MgSiF6 (P-31c) | r²SCAN | ρ: 3.25 g/cm3 | energy relative to competing phases: 21 meV per atom | cohesive energy of the solid: 5.05 eV/atom
rock-salt MnSe | r²SCAN | ρ: 5.58 g/cm3 | energy relative to competing phases: 40 meV per atom | cohesive energy of the solid: 3.78 eV/atom [observed: density 5.45 g/cm³ (cubic, 298 K), cohesive energy 697.9 kJ/mol (α, 0 K, mass spectrometry)]
Pb3SnS4 (Pm) | r2SCAN+rVV10 | ρ: 7.01 g/cm3 | cohesive energy of the solid: 3.76 eV/atom
TaCo8 (I4/mmm), spin-paired calculation | r²SCAN | ρ: 11.17 g/cm3 | cohesive energy of the solid: 4.76 eV/atom | electronic DOS g(E_F): 1.773 per eV per atom
LuTiGe (P4/nmm) | r²SCAN | ρ: 8.22 g/cm3 | energy relative to competing phases: -53 meV per atom | cohesive energy of the solid: 5.08 eV/atom | electronic DOS g(E_F): 0.40 per eV per atom
MgF2 (Fd-3m) | r²SCAN | ρ: 1.30 g/cm3 | cohesive energy of the solid: 4.75 eV/atom [observed: MgF2 (P42/mnm): cohesive energy 4.91 eV per atom (heats of formation); MgF2 (sellaite, P42/mnm): density 3.15 g/cm³ (specific gravity)]
Na4Si5N8 (C2) | r²SCAN | ρ: 3.09 g/cm3 | energy relative to competing phases: 39 meV per atom | cohesive energy of the solid: 4.93 eV/atom
AlCrVO4 (Imma) | r2SCAN+U | ρ: 4.62 g/cm3 | energy relative to competing phases: 20 meV per atom
LuAu2Zn (Fm-3m) | r²SCAN | ρ: 14.14 g/cm3 | energy relative to competing phases: 56 meV per atom | cohesive energy of the solid: 3.81 eV/atom | electronic DOS g(E_F): 0.41 per eV per atom
PtThO (I41/amd) | r²SCAN | ρ: 13.12 g/cm3 | energy relative to competing phases: 224 meV per atom | cohesive energy of the solid: 7.36 eV/atom | electronic DOS g(E_F): 0.15 per eV per atom
Mg3Pd4Pt2Cu3 (P-4m2) | r²SCAN | ρ: 10.50 g/cm3 | energy relative to competing phases: 4 meV per atom | cohesive energy of the solid: 4.22 eV/atom | electronic DOS g(E_F): 0.21 per eV per atom
NiGe3P4 (I-42m) | r²SCAN | ρ: 4.42 g/cm3 | energy relative to competing phases: 7 meV per atom | cohesive energy of the solid: 3.90 eV/atom
AcI (Fm-3m) | r²SCAN | ρ: 7.83 g/cm3 | energy relative to competing phases: 321 meV per atom | cohesive energy of the solid: 3.31 eV/atom | electronic DOS g(E_F): 0.80 per eV per atom
Tl2(C3H6)(B12H12) (R3) | r2SCAN+rVV10 | ρ: 3.01 g/cm3 | cohesive energy of the solid: 4.33 eV/atom
LiCuMnTe2 (Fdd2) | r²SCAN | ρ: 5.01 g/cm3 | energy relative to competing phases: 63 meV per atom | cohesive energy of the solid: 3.20 eV/atom
B2 ZrRu | r²SCAN | ρ: 9.22 g/cm3 | energy relative to competing phases: -224 meV per atom | electronic DOS g(E_F): 0.24 per eV per atom
ScPb3Se4 (Pm-3m) | PBEsol | ρ: 7.673 g/cm3 | mean NN distance: 2.984 angstrom | cell parameter a: 5.968 angstrom | average bond length from Sc to its 6 closest atoms: 2.984 angstrom | average bond length from Pb to its 6 closest atoms: 2.984 angstrom
Mg3ZrCu2 (P4/nmm) | r²SCAN | ρ: 4.46 g/cm3 | energy relative to competing phases: 50 meV per atom | cohesive energy of the solid: 3.17 eV/atom | electronic DOS g(E_F): 0.41 per eV per atom
hexagonal Dy(OH)3 | r²SCAN | ρ: 5.93 g/cm3 | energy relative to competing phases: -18 meV per atom [observed: density 5780 kg/m³ (hexagonal)]
Nd8Ti8O19Se9 (C2/m) | r²SCAN | ρ: 5.64 g/cm3 | energy relative to competing phases: 40 meV per atom
Cs3FeAuO4 (C2/c) | r²SCAN | ρ: 5.94 g/cm3 | cohesive energy of the solid: 3.66 eV/atom
Rb2Mn3Se4 (Ibam) | r2SCAN+rVV10 | ρ: 4.44 g/cm3 | energy relative to competing phases: -74 meV per atom | cohesive energy of the solid: 3.74 eV/atom
wurtzite MnO (P63mc) | r2SCAN+U+rVV10 | ρ: 4.48 g/cm3 | energy relative to competing phases: 28 meV per atom [observed: MnO (Fm-3m): density 5.43 g/cm³ (293 K)]
TaRe2B6 (R-3m) | r²SCAN | ρ: 12.27 g/cm3 | cohesive energy of the solid: 7.20 eV/atom | electronic DOS g(E_F): 0.19 per eV per atom
NbAl2 (Cmcm) | r²SCAN | ρ: 4.99 g/cm3 | energy relative to competing phases: 76 meV per atom | cohesive energy of the solid: 4.92 eV/atom | electronic DOS g(E_F): 0.31 per eV per atom
RbSCN (P4/nmm) | r2SCAN+rVV10 | ρ: 2.51 g/cm3 | energy relative to competing phases: 37 meV per atom | cohesive energy of the solid: 4.63 eV/atom
LiReOs4Ir2 (P-6m2) | r²SCAN | ρ: 19.74 g/cm3 | energy relative to competing phases: 105 meV per atom | cohesive energy of the solid: 7.03 eV/atom | electronic DOS g(E_F): 0.67 per eV per atom
CuMg2SbS4 (R3m) | r2SCAN+rVV10 | ρ: 3.96 g/cm3 | energy relative to competing phases: 90 meV per atom | cohesive energy of the solid: 3.78 eV/atom
NbCo3Rh6 (C2/m) | r²SCAN | ρ: 10.92 g/cm3 | cohesive energy of the solid: 5.46 eV/atom | electronic DOS g(E_F): 0.84 per eV per atom
MgSnF6 (R-3) | r2SCAN+rVV10 | ρ: 4.21 g/cm3 | energy relative to competing phases: -87 meV per atom | cohesive energy of the solid: 4.53 eV/atom
TlAlSe2 (C2/c) | PBE | ρ: 5.35 g/cm3 | energy relative to competing phases: -78 meV per atom | cohesive energy of the solid: 3.43 eV/atom
NdRe2Si2B (P4/mmm) | r²SCAN | ρ: 10.21 g/cm3 | energy relative to competing phases: 34 meV per atom | electronic DOS g(E_F): 0.47 per eV per atom